When the monoclinic KGaGeS4(001) surface in P2_1, No. 4 is calculated with r²SCAN+rVV10, the surface ionization energy is 5.42 eV.
We ran DFT-HSE06 on the (110) surface of zinc-blende MgSe in F-43m (ending in MgSe over MgSe, from the bulk band edges) and found that its surface ionization energy is 6.89 eV.
When the (110) surface of Ga2SiTe in I-42d is calculated with r²SCAN+rVV10, the surface ionization energy is 4.97 eV.
We ran DFT-HSE06 on the hexagonal NdPO4(21-30) surface (O (out of Nd2P2O2) termination above NdPO3 (out of NdPO6), O, NdPO2 (out of Nd2P2O2), O, NdPO5 (out of NdPO6) and O, from the bulk band edges) (remark: 4f levels left out) and found that its surface ionization energy is 8.63 eV.